Calculated properties

Formula  Space group  Functional  Result
Cr4Rh4Ni5  I4/m  PET-OMat-S (machine-learned potential)  volume of the conventional unit cell 320.8 Å³; number of formula units Z 2
Mg2Ti3O8  P4332  PBE0  volume of the conventional unit cell (Z = 4) 594.9 Å³